Computed values

We ran DFT-PBEsol on Mg3Sc2Fe (space group P4/mmm) and found that its unit cell volume is 119.2 Å³ and its number of formula units Z is 1.

When KCa2InCl6 (space group R3, No. 146) is calculated with DFT (r2SCAN), the unit cell volume (hexagonal axes, Z = 3) is 892.8 Å³.

We ran DFT (r2SCAN) on ZrIrSi (space group P-62m, No. 189) and found that its unit cell volume is 149.5 Å³ and its number of atoms in the cell is 9.

We ran DFT (r2SCAN) on thallium iodide (space group Fm-3m, No. 225) and found that its unit cell volume is 351.1 Å³ and its number of formula units Z is 4.

When MgSc2In (space group Fm-3m, No. 225) is calculated with TPSS, the unit cell volume (16 atoms) is 353.6 Å³.

When C18H10Cl2O2Te2 (space group P-1, No. 2) is calculated with r2SCAN+D3(BJ)-ATM, the unit cell volume (Z = 1) is 414.3 Å³.

When lanthanum vanadite (space group Pnma, No. 62) is calculated with r2SCAN+U, the unit cell volume is 242.8 Å³ and the number of atoms in the cell is 20.

We ran DFT-PBEsol on Pb2Hg2SeTe3 (space group R-3m, No. 166) and found that its unit cell volume (hexagonal axes, 24 atoms) is 693.5 Å³.